Computed values

With DFT (r2SCAN), we obtain for RuIn3 intermetallic (P42/mnm, no. 136) ((110) plane strained biaxially by -1%) a lowest optical phonon at the zone centre (negative if imaginary) of 49.47 cm⁻¹. Calculations on YZn2Sn (P4/mmm) with DFT (r2SCAN) yield an electrons per atom (filled shells, Y 4d) of 2.8, a band centre from the Fermi level (filled shells, Y 4d) of -2.24 eV, an electrons per atom (filled shells, Zn 3d) of 10, a band centre from the Fermi level (filled shells, Zn 3d) of -7.43 eV, an electrons per atom (filled shells, Sn 5s) of 1.5 and a band centre from the Fermi level (filled shells, Sn 5s) of -7.69 eV. Calculations on BaPt2GaSn intermetallic (P4/nmm, no. 129) with DFT (r2SCAN) yield a volume of 22.8 Å³/atom. Calculations on YAu4Zn3 (R-3m) with DFT (r2SCAN) yield a states at the Fermi level per eV per atom of its element (Y 4d) of 0.87, a states at the Fermi level per eV per atom of its element (Au 5d) of 0.078 and a states at the Fermi level per eV per atom of its element (Zn 3d) of 0.006. Calculations on Sc2MgGa2 intermetallic (P4/mbm, no. 127) with DFT (r2SCAN) yield a plasma energy (a) of 3.1 eV and a plasma energy (c) of 4.2 eV. With DFT-LDA, we obtain for Ni3AgCu2 intermetallic (P3m1, no. 156) a net moment of 0.16 μB/atom. Calculations on Ca2AsPO7 (Cm, no. 8) with DFT (r2SCAN) yield a largest Pockels coefficient of 1.24 pm/V, a largest n3r of 5.66 pm/V and a largest n3r over the permittivity along the field of 0.69 pm/V. With DFT (r2SCAN), we obtain for alpha-dibismuth trimolybdenum dodecaoxide (at a temperature of 300 K) a lattice thermal conductivity of 0.79 W/(m K), an isotopically pure lattice thermal conductivity of 0.79 W/(m K), a lattice thermal conductivity in 100 nm grains of 0.76 W/(m K), a lattice thermal diffusivity of 0.35 mm²/s, an isochoric heat capacity of 2.22 MJ/(m³ K) and a heat capacity weighted anharmonic linewidth percent of frequency of 5.8. Calculations on Mo3Ag intermetallic (P2/m, no. 10) with hybrid DFT (HSE06) yield a density of states within about 0.2 eV of the Fermi level of 0.463 states/eV per atom, a mean Fermi velocity of 5.135 10⁵ m/s, a shear modulus (Hill average) of 74.51 GPa, a Young's modulus (Hill average) of 198.4 GPa, a Poisson's ratio (Hill average) of 0.332 and a longitudinal speed of sound in a polycrystal of 5.351 km/s. Calculations on H2SO4 (sulphuric acid) (P21/c, no. 14) with r²SCAN+rVV10 yield a mean Bader basin volume (H) of 1.4 Å³, a mean Bader basin volume (S) of 3.6 Å³ and a mean Bader basin volume (O) of 15.6 Å³. Calculations on C2/m tantalum diantimonide (001) grown on Pmc21 AlInN2(110) [wurtzite (10-10)] with r²SCAN+rVV10 yield a shortest distance across of 1.99 Å and an interface dipole of 0.0170 eV. With DFT (r2SCAN), we obtain for the (10-10) surface of Ru4Rh (P-3m1) (9.3 Å film) a work function of 4.80 eV. With r²SCAN+rVV10, we obtain for BaZnSb2 (barium zinc antimonide) (Pnma, no. 62) an absorption of a small sphere in water (400 to 700 nm) of 8.8 μm²/μm³ and an absorption of a small sphere in water (700 to 1350 nm) of 3.2 μm²/μm³. Calculations on Ca3NiMnO6 (calcium nickel manganese oxide) (R-3c, no. 167) with r²SCAN+U yield an effective density of valence states at 300 K of 4.5e+20 per cm³, a distance to the next valence band of its spin of 0.00 eV and a distance to the valence top of the other spin of 0.03 eV. With r²SCAN+SOC, we obtain for C17H12ClNO5 (P-1, no. 2) a valence spin splitting of 0.00 meV, a valence spin splitting coefficient α of 0.00 eV Å, a conduction spin splitting of 0.00 meV and a conduction spin splitting coefficient α of 0.00 eV Å. With hybrid DFT (HSE06), we obtain for Ta3Se4S2 (P3m1, no. 156) a sizes of the largest moments within atomic spheres (Ta) of 0.47 μB.